Computed values

We ran r2SCAN+SOC on Sb₂SeS₂ (R-3m) (remark: The undoped crystal's own electrons and holes change the coefficient by 10 μV/K or more up to 10¹⁸ per cm³ at 600 K and up to 10¹⁹ at 900 K, and the second set's often at heavier doping and lower temperature too. Those values, of which some even have their sign reversed, hang on the gap, and on giving electrons and holes the same relaxation time. r2SCAN usually makes a gap too narrow. HSE06 gives these bands a gap of 0.76 eV) and found that its 300 K conductivity-to-relaxation-time ratio (undoped) is 6e-05 ×10¹⁸ per Ω m s, its 600 K conductivity-to-relaxation-time ratio (undoped) is 0.042 ×10¹⁸ per Ω m s and its 900 K conductivity-to-relaxation-time ratio (undoped) is 0.46 ×10¹⁸ per Ω m s.

We ran r2SCAN+SOC on FeSbSe (P2₁/c) (remark: The undoped crystal's own electrons and holes change the coefficient by 10 μV/K or more up to 10¹⁹ per cm³ at 600 K and up to 10²⁰ at 900 K, and the second set's often at heavier doping and lower temperature too. Those values, of which some even have their sign reversed, hang on the gap, and on giving electrons and holes the same relaxation time. r2SCAN usually makes a gap too narrow) and found that its 600 K conductivity-to-relaxation-time ratio (undoped) is 0.018 ×10¹⁸ per Ω m s and its 900 K conductivity-to-relaxation-time ratio (undoped) is 0.29 ×10¹⁸ per Ω m s.